tetragonal TbSF in #129, at T = 300 K by DFT-r2SCAN -> κ_lat 5.3 W/mK, κL (isotopically pure) 5.3 W/mK, κph with boundary scattering for 100 nm grains 3.8 W/mK, lattice contribution to the thermal diffusivity 2.3 mm²/s, isochoric heat capacity per unit volume 2.29 MJ/(m³ K), heat-capacity-weighted mean anharmonic linewidth relative to frequency (%) 2.4
CoGaTeO6 in P42nm, at 600 K by r2SCAN+U -> κ_lat 13 W/mK, κL (isotopically pure) 13 W/mK, κph with boundary scattering for 100 nm grains 8.6 W/mK, lattice contribution to the thermal diffusivity 3.5 mm²/s, isochoric heat capacity per unit volume 3.74 MJ/(m³ K), heat-capacity-weighted mean anharmonic linewidth relative to frequency (%) 1.7
spinel Cu2GeO4 in I41/amd, at 300 K by DFT-r2SCAN -> lattice thermal conductivity κL in the a direction 27 W/mK, κ_lat (b axis) 27 W/mK, κ_lat (c axis) 6.0 W/mK
monoclinic CaLaNiFeO6 in #7, at T = 600 K by r2SCAN+U -> lattice thermal conductivity κL in the a direction 2.2 W/mK, κ_lat (b axis) 2.0 W/mK, κ_lat (c axis) 2.1 W/mK
defect chalcopyrite magnesium gallium selenide, at T = 300 K by r2SCAN+rVV10 -> κ_lat 6.6 W/mK, κL (isotopically pure) 6.8 W/mK, κph with boundary scattering for 100 nm grains 3.6 W/mK, lattice contribution to the thermal diffusivity 4.3 mm²/s, isochoric heat capacity per unit volume 1.54 MJ/(m³ K), heat-capacity-weighted mean anharmonic linewidth relative to frequency (%) 0.77
trigonal Ge3TeSe2 in #156, at T = 300 K by r2SCAN+rVV10 -> κ_lat 2.1 W/mK, κL (isotopically pure) 2.1 W/mK, κph with boundary scattering for 100 nm grains 1.8 W/mK, lattice contribution to the thermal diffusivity 1.3 mm²/s, isochoric heat capacity per unit volume 1.66 MJ/(m³ K), heat-capacity-weighted mean anharmonic linewidth relative to frequency (%) 3.0
trigonal CdCo2F6 in #162, at T = 300 K by r2SCAN+U -> κ_lat 5.1 W/mK, κL (isotopically pure) 5.1 W/mK, κph with boundary scattering for 100 nm grains 3.7 W/mK, lattice contribution to the thermal diffusivity 1.8 mm²/s, isochoric heat capacity per unit volume 2.81 MJ/(m³ K), heat-capacity-weighted mean anharmonic linewidth relative to frequency (%) 2.7
tetragonal MgBeSi2P4 in #82, at T = 300 K by DFT-r2SCAN -> lattice thermal conductivity κL in the a direction 36 W/mK, κ_lat (b axis) 36 W/mK, κ_lat (c axis) 37 W/mK